DFT results

Q: What does DFT (r2SCAN) give for Sc$_3$RuGaAl$_2$Ge$_2$ [#38]?
A: The DOS at E$_F$ is 0.23 per eV per atom.